At the DFT (r2SCAN) level, tetragonal Sr7Bi2F10 (I4/mmm) shows a minimum plasma frequency over all directions of 0.04 eV, a highest Drude plasma frequency along any direction of 4.18 eV, a plasma frequency along the a axis of 4.18 eV, a plasma frequency for light polarized along b of 4.18 eV, a plasma frequency ωp along c of 0.04 eV and a root mean square Fermi velocity of 10.97 10⁵ m/s.